K3AgSnS4 (P21); r2SCAN; net moment 0.0 μB per atom
Mg2CdSb2 (P-3m1); r2SCAN+rVV10; net moment 0.0 μB per atom
Na4CoO3 (Cc); PBE; net moment 0.0 μB per atom
Hf2Nb3H (I-4m2); r2SCAN; net moment 0.0 μB per atom
YH2Cl (R-3m); r2SCAN+rVV10; net moment 0.0 μB per atom
Rb3V5O14 (P31m); r2SCAN; net moment 0.0 μB per atom
Sr2CaP2 (P3m1); LAK; net moment 0.0 μB per atom
K2WBr6 (P21/c); r2SCAN+U (remark: the magnetic order is undecided); net moment 0.2 μB per atom